Within r²SCAN, the palladium platinum telluride Pd₂Pt₂Te (Cmcm) (remark: the magnetic order is undecided) is found to have a net magnetic moment of 0.2 μB per formula unit.

the tantalum cobalt nickel germanide Ta₂CoNiGe₂ (Pmn2₁) was studied in r²SCAN, where its net magnetic moment equals 0.99 μB per formula unit.

Within r2SCAN+D4, Li₂H₄TeO₆ (C2/c) is found to have a total spin moment of 0.00 μB per formula unit.

the tin tungsten oxide Sn₂WO₄ (P4₂/mcm) was studied in r2SCAN+rVV10, where its total spin moment equals 0.00 μB/formula unit.

Within r2SCAN+U, the calcium chromium oxide CaCr₂O₄ (Fd-3m) is found to have a total magnetic moment per formula unit of 6.00 μB.

Within GGA-PBEsol, Li3GdAg4 (Im-3m) (remark: another spin order may be lower) is found to have a net magnetic moment of 7.29 μB per formula unit.

Zr28Ti8TlIn7Pb6C20Bi6Te (Cm) was studied in r²SCAN, where its magnetic moment equals 0.00 μB/formula unit.

Sr₂RuRh₃ intermetallic (R-3m) was studied in GGA-PBEsol, where its total spin moment per formula unit equals 1.01 μB.

Within optB88-vdW, HfTiMoCo intermetallic (P4mm) is found to have a magnetic moment of 0.15 μB/formula unit.

Within LDA, the niobium molybdenum chromium nitride NbMo₂CrN₄ (P2/m) is found to have a magnetic moment per formula unit of 0.00 μB.

CaZnVF6 (P-31c) was studied in r2SCAN+U, where its total spin moment per formula unit equals 3.00 μB.

the silver platinum fluoride AgPt₅F₂₈ (P-1) was studied in r²SCAN (remark: the magnetic order is undecided), where its total magnetic moment equals 7.00 μB per formula unit.

Fe₂CoNi intermetallic (P4/mmm) was studied in optB88-vdW, where its total spin moment equals 6.83 μB per formula unit.

Within r2SCAN+rVV10, C3N4 (P63/m) is found to have a total magnetic moment per formula unit of 0.00 μB.

the sodium nickel titanium oxide NaNiTiO₄ (Imma) was studied in PBE+U (remark: another spin order may be lower), where its total spin moment equals 1.00 μB/formula unit.

the lithium scandium iron oxide LiScFe₂O₄ (P4/mmm) was studied in WC (remark: another spin order may be lower), where its net magnetic moment equals 5.50 μB per formula unit.